Calculated properties

Within r2SCAN+U fit to orders, Li2Co2(SO4)3 (Pbcn) is found to have a spin-wave bandwidth (total-energy mapping method) of 3 meV, a Weiss temperature θ from a fit to spin-configuration energies of -12 K, a magnon speed from a fit to the energies of magnetic configurations of 1.3 km s⁻¹ and a mean-field T_N from exchange constants fitted to magnetic orderings of 14 K.